Computed values

HSE06 gives Be2ZnTe3 [No. 156] a calculated band gap of 2.54 eV.
r2SCAN gives FeScGe [No. 129] (remark: metallic, and in good metals electrons carry most of the heat) a bulk over shear modulus of 1.65, a longitudinal sound speed of 5.79 km/s, a transverse sound speed of 3.35 km/s, a mean sound speed of 3.72 km/s, a Debye temperature of 434 K and a minimum lattice thermal conductivity of 1.1 W/(m K).
r2SCAN with spin–orbit coupling gives AuAsO2 [No. 5] a valence spin splitting of 11 meV, a valence spin splitting coefficient α of 0.53 eV Å, a conduction spin splitting of 17 meV and a conduction spin splitting coefficient α of 0.46 eV Å.
PBEsol+DMFT at 600 K with a fixed double counting gives Mo2Hf2C3 [No. 166] (double counting: fixed, bands: pbesol, kelvin: 600) a magnetic ions' share of the states at the poorer edge of the gap by DMFT, taken as 0 if there is no gap or a wide band sets it of 0.00 %.
r2SCAN+D4 gives LiBiO4H2 (110) [No. 15] a surface energy of 0.53 J/m2.
r2SCAN predicts that Ti2Nb6Sn [C2/m] has a field gradient Vzz (Ti) of -3.52 ×10²¹ V/m², a field gradient's asymmetry (Ti) of 0.44, a quadrupole coupling size (Ti) of 21.0 MHz, a highest NQR line (Ti) of 4.41 MHz, a field gradient Vzz (Sn) of 2.71 ×10²¹ V/m² and a field gradient's asymmetry (Sn) of 0.54.
r2SCAN+U gives Cr2InMnO6 [No. 1] a mean phonon frequency (Mn) of 272 cm-1, a mean phonon frequency (In) of 174 cm-1, a mean phonon frequency (Cr) of 312 cm-1 and a mean phonon frequency (O) of 458 cm-1.
r2SCAN and r2SCAN+rVV10 gives Ba6SeS5 [No. 12] an electronic permittivity of 4.48, an ionic permittivity of 8.12, a refractive index of 2.12, a birefringence of 0.000, a reflectance below the gap of 0.128 and an electronic polarisability of 51.1 Å³ per formula unit.
r2SCAN shifted to the HSE06 gap gives Mg2AgTlF6 [No. 225] an onset of direct absorption at 10 per μm of 5.14 eV, a direct absorption at 589 nm of 0.00 per μm and an efficiency of an ideal solar cell 0.5 μm thick by direct absorption of 0.0 %.
r2SCAN gives Cd4CuNiLa2 [No. 38] a states at the Fermi level of 0.35 per eV per atom.
r2SCAN predicts that CuNiTi4 [No. 123] has a bulk modulus of 141 GPa.
r2SCAN predicts that Co5Fe5Mo2Y [No. 2] has a states at the Fermi level per eV per atom of its element (Y 4d) of 0.44, a states at the Fermi level per eV per atom of its element (Mo 4d) of 1.03, a states at the Fermi level per eV per atom of its element (Fe 3d) of 0.52 and a states at the Fermi level per eV per atom of its element (Co 3d) of 0.84.
PET-OMAD-S (machine-learned potential) gives 4H-SiC [P63mc] (-1.5% biaxial strain in the (11-20) plane) a mean lattice thermal conductivity at 300 K of 482.4 W/(m K), a lattice thermal conductivity across the c axis at 300 K of 519.9 W/(m K), a lattice thermal conductivity along the c axis at 300 K of 407.2 W/(m K) and a mean lattice thermal conductivity at 300 K with a single isotope of each element of 546.5 W/(m K). Experimentally, unstrained SiC (4H, P63mc) has a thermal conductivity of 4.9 W/(cm K) (298 K, high purity), a thermal conductivity of 471 W/(m K) (single crystal, in the basal plane, 300 K, semi-insulating) and a thermal conductivity of 345 W/(m K) (single crystal, along c, 300 K, semi-insulating).
r2SCAN gives InAcLi2O4 [No. 121] a nearest neighbours (Li–O) of 2.04 Å, a nearest neighbours (In–O) of 2.07 Å and a nearest neighbours (Ac–O) of 2.50 Å.
r2SCAN+rVV10 with HSE06 band edges predicts that I4/mcm W5Si3(100) on Pbca HfO2(001) (remark: this method failed a lab check: a barrier's change between two metals on one substrate) has an electron barrier of 1.21 eV and a hole barrier of 4.80 eV.
r2SCAN predicts that Y3CP [No. 63] has an electrons outside the atoms per formula unit of 0.11.
r2SCAN predicts that ZnCuPtNb [No. 216] has an interband ε2 (0.5 eV) of 2.1, an interband ε2 (0.75 eV) of 17, an interband ε2 (1 eV) of 21, an interband ε2 (1.25 eV) of 35, an interband ε2 (1.5 eV) of 49 and an interband ε2 (2 eV) of 23.
r2SCAN gives CaNdNi6 [R-3m] (remark: 4f moments left out; the magnetic order is undecided) a net magnetic moment of 0.19 μB/atom.
vdW-DF3-opt2 predicts that C28H16N2 [No. 15] (at 4.5 GPa) has a calculated smallest direct gap of 1.374 eV.
r2SCAN predicts that CaCo2Si2N [I4/mmm] has a reflectance (450 nm) of 37 %, a reflectance (550 nm) of 39 %, a reflectance (633 nm) of 40 % and a reflectance (650 nm) of 40 %.
r2SCAN+rVV10 predicts that Bi4Pt2Ba3 [No. 12] has a colour CIELAB (L*) of 73, a colour CIELAB (a*) of 0.00, a colour CIELAB (b*) of 2 and a colour CIELAB (C*) of 2.
r2SCAN gives Ir3Ba2O8 (31-1) [No. 12] a surface energy of 0.92 J/m2.
r2SCAN predicts that BaAu4Al8Si [P4mm] has a colour CIELAB (L*) of 68, a colour CIELAB (a*) of 5, a colour CIELAB (b*) of -12 and a colour CIELAB (C*) of 13.
r2SCAN+rVV10 with HSE06 band edges predicts that the matlockite-type PbBrF(001)/tetragonal ThOTe(001) heterojunction has a valence offset (film less substrate) of -2.07 eV and a conduction offset (film less substrate) of 0.645 eV.